SrBaPCl (P3m1) / PBEsol (remark: doubtful: two programs disagree under PBEsol) / orientationally averaged effective hole mass (harmonic average): 1.978 m₀
C24H22N2O4 (P-1) / TM (remark: doubtful) / orientationally averaged effective hole mass (harmonic average): 3.109 m₀